Simulation summary

Crystal  Method  Crystal density [g/cm3]  Energy relative to the most stable decomposition products [meV atom⁻¹]  E_coh [eV per atom]  observed
PbCl2-type SnCl2  r2SCAN+rVV10  4.01  -231  3.25  density 3.95 g/cm³ (given as specific gravity), cohesive energy 870.6 kJ/mol, or 3.008 eV per atom (standard enthalpy of atomisation at 298 K)